Zn2Ca3Sr4 (C2/m) / r2SCAN meta-GGA / site moments (Zn) 0.15 μB
ZrKRbTe3 (C2/m) / r²SCAN+rVV10 / density 4.61 g/cm³ / energy above competing phases 5 meV/atom / cohesive energy 3.75 eV/atom
Ti2Y2LiO5S2 (Immm) / r2SCAN meta-GGA / rms displacement at 298 K (Li, a) 0.222 Å / rms displacement at 298 K (Li, b) 0.086 Å / rms displacement at 298 K (Li, c) 0.104 Å / rms displacement at 298 K (Y, a) 0.069 Å / rms displacement at 298 K (Y, b) 0.067 Å / rms displacement at 298 K (Y, c) 0.081 Å
CdGeTe2 (Pnma) / r²SCAN+rVV10 / shear modulus 13 GPa / Young's modulus 33 GPa
wurtzite GaN (P63mc), Li on Ga's site next to Zn on Ga's site / r2SCAN meta-GGA / lowest energy found relative to the nearest pair (charge -3, 4.5 Å apart) -0.39 eV
Al4SiO8 (C2/m), Mg at the Al position, site 4i at 0.24 0 0.64, in the growth that favours it most / r²SCAN with HSE06 band edges (remark: further charges may be stable) / formation energy with Fermi level at valence band top (charge 0) 1.56 eV / formation energy with Fermi level at valence band top (charge -1) 3.20 eV
NASICON-type trilithium diindium tris(phosphate) (R-3), mobile electrons / HSE06 + SOC / Seebeck coefficient at 300 K (doping 1e+18 per cm³) -419 μV/K / Seebeck coefficient at 300 K (doping 1e+19 per cm³) -227 μV/K / Seebeck coefficient at 300 K (doping 1e+20 per cm³) -76 μV/K
Ag2AlF6 (P21/c) / r2SCAN meta-GGA / log moment slope with log volume 0.06 / hydrostatic bulk modulus 39.9 GPa
DyHI2 (P63/mmc), U: 5, valence: 3 / r²SCAN+U, with Dy³⁺ and U = 5 eV / position of the highest filled 4f level by r2SCAN+U -4.1 eV / position of the lowest empty 4f level by r2SCAN+U 2.4 eV
Zn2Ir3Y3Mg (010) (Amm2), 12.2 Å film / r2SCAN meta-GGA / work function 3.0 eV
Cu2Cs2Cl2IBr (Amm2), +4.5% uniaxial strain along [001] / r2SCAN meta-GGA / lowest optical phonon at the zone centre (negative if imaginary) 35.60 cm⁻¹
Au6La (C2/c), neutral antisite La on the Au sublattice (site 2 of 3), 28-atom cell, Au-rich / HSE06 hybrid DFT (remark: doubtful: it includes the strain energy of another functional's geometry) / formation energy 2.4 eV
Mn3ZnF8 (C222) / r²SCAN+U / mean Bader charge (Zn) 1.50 e / mean Bader charge (Mn) 1.66 e / mean Bader charge (F) -0.81 e
CuNiBaSi (P-3m1) / r2SCAN meta-GGA / reflectance (450 nm) 39 % / reflectance (550 nm) 51 % / reflectance (633 nm) 57 % / reflectance (650 nm) 58 %
AgBaAs (P63/mmc), H interstitial / HSE06 hybrid DFT (remark: further charges may be stable) / transition level above valence band (+1/-1) 0.01 eV / transition level below conduction band (+1/-1) 0.67 eV
LiBiBO3 (P-1) / r2SCAN meta-GGA / energy above hull 84 meV/atom / cohesive energy 5.08 eV/atom / density 5.59 g/cm³ / formation energy with spin-orbit coupling -1.937 eV/atom
Li3PS4 (lithium orthothiophosphate) (Pmn21) / r2SCAN meta-GGA (remark: signs depend on the cell's orientation) / ions' part of the Pockels coefficient (r42) 0.22 pm/V / ions' part of the Pockels coefficient (r51) 0.21 pm/V / ions' part of the Pockels coefficient (r13) 0.30 pm/V / ions' part of the Pockels coefficient (r23) 0.49 pm/V / ions' part of the Pockels coefficient (r33) -0.96 pm/V
Nb2CrO6 (C2/c) / r²SCAN+U / mean Bader charge (Cr) 1.48 e / mean Bader charge (Nb) 2.88 e / mean Bader charge (O) -1.21 e
Zn6Au2Pt (Fmmm) / r2SCAN meta-GGA / formation energy -0.3 eV/atom
HfCs2S3 (Cmcm) / r²SCAN+rVV10 / energy above hull 0.0 meV/atom / cohesive energy 4.70 eV/atom / density 4.57 g/cm³ / formation energy with spin-orbit coupling -1.783 eV/atom
In2SeS (P-3m1) / r²SCAN+D3(BJ) / lattice constant a 3.947 Å / lattice constant c 16.61 Å / density 5.049 g/cm³ / mean distance to the nearest neighbour 2.583 Å
olivine-type ScLiSiO4, mobile electrons / r²SCAN + SOC / Seebeck coefficient at 900 K (doping 1e+18 per cm³) -842 μV/K / Seebeck coefficient at 900 K (doping 1e+19 per cm³) -644 μV/K / Seebeck coefficient at 900 K (doping 1e+20 per cm³) -445 μV/K / Seebeck coefficient at 900 K (doping 1e+21 per cm³) -249 μV/K
K3Os(SO2)(CN)4·H2O (P-1) / r²SCAN+rVV10 / shear modulus 12.9 GPa / Young's modulus 34.0 GPa / Poisson ratio 0.32 / density 3.00 g/cm³ / hydrostatic bulk modulus 30.5 GPa / universal anisotropy index 0.40
Mg2Cd2CoCu3 (P4mm), 1 + 1 superlattice / DFT-LDA / magnetocrystalline anisotropy (positive for an easy axis) 0.008 meV/atom / magnetocrystalline anisotropy per volume (positive for an easy axis) 0.091 MJ/m³ / orbital moment of the most magnetic element 0.086 μB / Poisson's ratio (Hill average) 0.350 / longitudinal speed of sound in a polycrystal 4.530 km/s / transverse speed of sound in a polycrystal 2.175 km/s